Calculated properties

## YPt6B2 (P-31m), Ga substituting for B, 1 in 6
DFT (r2SCAN) results
DOS within ~0.4 eV of EF: 0.296 states/eV per atom

## NbAl₄ intermetallic (R3̄m)
hybrid DFT (HSE06) results
lowest Γ-point phonon frequency excluding acoustic modes (imaginary reported as negative): 89.28 cm^-1